non-crystalline (Zr₀.₅Te₀.₅)O₂ / r2SCAN+rVV10 (remark: a learned potential made the glass; this method failed its lab check; its conductivities tend to be low) / Allen–Feldman thermal conductivity κAF at 300 K 0.655 W/mK / thermal diffusivity a (T = 300 K) 0.301 mm²/s
amorphous Sb29Te71 / r2SCAN+rVV10 (remark: a learned potential made the glass; this method failed its lab check; its conductivities tend to be low) / Allen–Feldman thermal conductivity κAF at 300 K 0.156 W/mK / thermal diffusivity a (T = 300 K) 0.137 mm²/s
non-crystalline indium-selenium (11 at.% In and 89 at.% Se) / r2SCAN+rVV10 (remark: a learned potential made the glass; this method failed its lab check; its conductivities tend to be low) / Allen–Feldman thermal conductivity κAF at 300 K 0.140 W/mK / thermal diffusivity a (T = 300 K) 0.107 mm²/s